Simulation summary

junction between Si<sub>0.6875</sub>Ge<sub>0.1875</sub>Sn<sub>0.125</sub> and Si<sub>0.25</sub>Ge<sub>0.75</sub>, pseudomorphic on Si<sub>0.5</sub>Ge<sub>0.5</sub>(110)
functional: HSE06 + spin-orbit coupling
conduction band lineup (Si<sub>0.25</sub>Ge<sub>0.75</sub> measured from Si<sub>0.6875</sub>Ge<sub>0.1875</sub>Sn<sub>0.125</sub>): 0.294 eV
valence band lineup (Si<sub>0.6875</sub>Ge<sub>0.1875</sub>Sn<sub>0.125</sub> measured from Si<sub>0.25</sub>Ge<sub>0.75</sub>): -0.131 eV
calculated bandgap of Si<sub>0.6875</sub>Ge<sub>0.1875</sub>Sn<sub>0.125</sub>: 0.651 eV
calculated bandgap of Si<sub>0.25</sub>Ge<sub>0.75</sub>: 0.815 eV

junction between GaAs and Al<sub>0.25</sub>Ga<sub>0.75</sub>P<sub>0.625</sub>Sb<sub>0.375</sub>, pseudomorphic on GaAs(001)
functional: HSE06 + spin-orbit coupling
conduction band lineup (Al<sub>0.25</sub>Ga<sub>0.75</sub>P<sub>0.625</sub>Sb<sub>0.375</sub> measured from GaAs): 0.300 eV
valence band lineup (GaAs measured from Al<sub>0.25</sub>Ga<sub>0.75</sub>P<sub>0.625</sub>Sb<sub>0.375</sub>): -0.180 eV
calculated bandgap of GaAs: 1.304 eV
calculated bandgap of Al<sub>0.25</sub>Ga<sub>0.75</sub>P<sub>0.625</sub>Sb<sub>0.375</sub>: 1.425 eV

junction between In<sub>0.1875</sub>Al<sub>0.8125</sub>As and In<sub>0.25</sub>Al<sub>0.75</sub>As<sub>0.3125</sub>P<sub>0.6875</sub>, pseudomorphic on GaAs(001)
functional: HSE06 + spin-orbit coupling
conduction band lineup (In<sub>0.25</sub>Al<sub>0.75</sub>As<sub>0.3125</sub>P<sub>0.6875</sub> measured from In<sub>0.1875</sub>Al<sub>0.8125</sub>As): -0.131 eV
valence band lineup (In<sub>0.1875</sub>Al<sub>0.8125</sub>As measured from In<sub>0.25</sub>Al<sub>0.75</sub>As<sub>0.3125</sub>P<sub>0.6875</sub>): 0.312 eV
calculated bandgap of In<sub>0.1875</sub>Al<sub>0.8125</sub>As: 1.848 eV
calculated bandgap of In<sub>0.25</sub>Al<sub>0.75</sub>As<sub>0.3125</sub>P<sub>0.6875</sub>: 2.029 eV

junction between Si<sub>0.75</sub>Ge<sub>0.25</sub> and Si<sub>0.5</sub>Ge<sub>0.5</sub>, pseudomorphic on Si<sub>0.75</sub>Ge<sub>0.25</sub>(001)
functional: HSE06 + spin-orbit coupling
conduction band lineup (Si<sub>0.5</sub>Ge<sub>0.5</sub> measured from Si<sub>0.75</sub>Ge<sub>0.25</sub>): 0.136 eV
valence band lineup (Si<sub>0.75</sub>Ge<sub>0.25</sub> measured from Si<sub>0.5</sub>Ge<sub>0.5</sub>): -0.254 eV
calculated bandgap of Si<sub>0.75</sub>Ge<sub>0.25</sub>: 1.02 eV
calculated bandgap of Si<sub>0.5</sub>Ge<sub>0.5</sub>: 0.902 eV

junction between GaAs and Al<sub>0.625</sub>Ga<sub>0.375</sub>As<sub>0.875</sub>P<sub>0.125</sub>, pseudomorphic on GaAs(001)
functional: HSE06 + spin-orbit coupling
conduction band lineup (Al<sub>0.625</sub>Ga<sub>0.375</sub>As<sub>0.875</sub>P<sub>0.125</sub> measured from GaAs): 0.237 eV
valence band lineup (GaAs measured from Al<sub>0.625</sub>Ga<sub>0.375</sub>As<sub>0.875</sub>P<sub>0.125</sub>): 0.408 eV
calculated bandgap of GaAs: 1.304 eV
calculated bandgap of Al<sub>0.625</sub>Ga<sub>0.375</sub>As<sub>0.875</sub>P<sub>0.125</sub>: 1.949 eV

junction between Si<sub>0.4375</sub>Ge<sub>0.53125</sub>Sn<sub>0.03125</sub> and Ge, pseudomorphic on Si<sub>0.25</sub>Ge<sub>0.75</sub>(001)
functional: HSE06 + spin-orbit coupling
conduction band lineup (Ge measured from Si<sub>0.4375</sub>Ge<sub>0.53125</sub>Sn<sub>0.03125</sub>): 0.172 eV
valence band lineup (Si<sub>0.4375</sub>Ge<sub>0.53125</sub>Sn<sub>0.03125</sub> measured from Ge): -0.355 eV
calculated bandgap of Si<sub>0.4375</sub>Ge<sub>0.53125</sub>Sn<sub>0.03125</sub>: 0.886 eV
calculated bandgap of Ge: 0.704 eV

junction between InAs<sub>0.9375</sub>Sb<sub>0.0625</sub> and Al<sub>0.1875</sub>Ga<sub>0.8125</sub>Sb, pseudomorphic on InAs(001)
functional: HSE06 + spin-orbit coupling
conduction band lineup (Al<sub>0.1875</sub>Ga<sub>0.8125</sub>Sb measured from InAs<sub>0.9375</sub>Sb<sub>0.0625</sub>): 1.031 eV
valence band lineup (InAs<sub>0.9375</sub>Sb<sub>0.0625</sub> measured from Al<sub>0.1875</sub>Ga<sub>0.8125</sub>Sb): -0.433 eV
calculated bandgap of InAs<sub>0.9375</sub>Sb<sub>0.0625</sub>: 0.212 eV
calculated bandgap of Al<sub>0.1875</sub>Ga<sub>0.8125</sub>Sb: 0.810 eV

junction between LaAlO<sub>3</sub> and NaNbO<sub>3</sub>, pseudomorphic on LSAT(001)
functional: a dielectric-dependent hybrid + spin-orbit coupling
remark: this method failed a lab check: barrier for electrons
conduction band lineup (NaNbO<sub>3</sub> measured from LaAlO<sub>3</sub>): -2.094 eV